Computed values

Cs3 Na1 Pb4 (No. 63) / r2SCAN shifted to the HSE06 gap / static index of refraction (electronic only): 3.46 / optical dielectric constant: 11.9 / optical constant n at 589 nm: 3.76 / optical birefringence (λ → ∞): 0.500 / birefringence at a wavelength of 589 nm: 0.946 / direct absorption onset at α = 1 μm⁻¹: 1.11 eV
iron monoaluminide (No. 123), (101) face / RPBE (remark: on (101), nearest to Fe) / RPBE activation energy for H<sub>2</sub> dissociation from the gas phase: 0.19 eV / DFT-RPBE transition state energy for dissociative chemisorption of H<sub>2</sub>: 0.19 eV
chromium aluminium carbide (No. 166) / r2SCAN / density of electronic states at ε<sub>F</sub>: 0.33 per eV per atom
Yb2FeS4 (Fd-3m) / r2SCAN / mean net atomic charge of Yb from Bader analysis: 1.76 e / mean net atomic charge of Fe from Bader analysis: 1.33 e / mean net atomic charge of S from Bader analysis: -1.21 e
NaAgSnBr4 (Imma) / r2SCAN+SOC / valence-band spin splitting: 0.00 meV / valence-band spin-splitting constant: 0.00 eV Å / conduction-band spin splitting: 0.00 meV / spin-splitting strength α in the conduction band: 0.00 eV Å
As4 Hg1 In4 Se1 (No. 160), La<sub>Hg</sub> / HSE06 / (+1/0) donor level above the valence band: 0.30 eV / (+1/0) donor level below the conduction band: 0.00 eV
stannous fluoborate (No. 225) / harmonic phonons in HSE06+D3 (as a correction to r2SCAN+rVV10's) / lowest zone-center optical phonon frequency (HSE06, imaginary shown as negative): -52 cm⁻¹ / highest zone-centre mode wavenumber from HSE06 neglecting LO/TO splitting: 1047 cm⁻¹ / minimum phonon frequency over cell-doubling q-points from HSE06 (negative values denote imaginary frequencies): -62 cm⁻¹ / wavenumber of the largest imaginary mode at the HSE06 level (written as negative, 0 if absent): -62 cm⁻¹ / maximum phonon frequency (HSE06): 1174 cm⁻¹
Al1 Cr1 Fe2 (No. 225) / r2SCAN / Fe 3d electron count per atom (filled states): 6.8 / iron 3d band centre (filled states only, Fermi level at zero): -2.69 eV / Cr 3d electron count per atom (filled states): 5.2 / chromium 3d band centre (filled states only, Fermi level at zero): -2.14 eV / Al 3p electron count per atom (filled states): 2.7 / aluminum 3p band centre (filled states only, Fermi level at zero): -3.65 eV
Ca2 P2 Sr1 (No. 164), absolute temperature 600 K / r2SCAN+rVV10 / a-axis lattice thermal conductivity: 2.4 W/(m·K) / lattice thermal conductivity along the b axis: 2.4 W/(m·K) / κ<sub>ph</sub> ∥ c: 2.0 W/(m·K)
Ga4 Ru3 Y2 (No. 69) / r2SCAN / second-order elastic constant C<sub>44</sub>: 47.4 GPa / second-order elastic constant C<sub>55</sub>: 12.3 GPa / second-order elastic constant C<sub>66</sub>: 44.1 GPa
Cl6 Fr2 In1 Li1 (No. 225) / HSEsol / calculated direct band gap: 4.32 eV / ρ: 4.75 g/cc / energy relative to competing phases: 13 meV/atom
Sc6SbAs2Se3 (C2/m) / r2SCAN / unscreened Drude plasma frequency ħω_p: 3.64 eV / minimum Drude plasma frequency over polarization directions: 2.99 eV / lowest volume plasmon energy E<sub>p</sub>: 17.63 eV / solar absorptance of an opaque sample: 59 % / visible transmittance T<sub>vis</sub> at a film thickness of 10 nm: 49 % / hyperbolic window width: 0.00 eV